Calculated properties

With GAM, we obtain for NaNiO2 (P21/c) (+1.5% shear strain between [100] and [010]) a magnetization M of 0.25 μB/atom.
With r2SCAN+U, we obtain for Mg3FeO4 (P21/m) an elastic modulus c44 of 105 GPa, an elastic modulus c55 of 74.3 GPa, an elastic modulus c66 of 79.3 GPa, an elastic modulus c15 of 9.9 GPa, an elastic modulus c25 of 32.9 GPa and an elastic modulus c35 of 18.4 GPa.
With PBEsol+DMFT, we obtain for MnB (manganese monoboride) (Cmcm) (-0.8% biaxial strain in the (010) plane) a maximum dynamically screened moment of a d shell in the paramagnetic state of 1.035 μ_B, an instantaneous d-shell moment (maximum over sites) of 2.127 μ_B and a ratio of the quasiparticle effective mass to the band mass of 2.528.
With r2SCAN+rVV10, we obtain for Cs2SrBrCl3 (Immm) a VB1–VB2 splitting of 0.00 eV.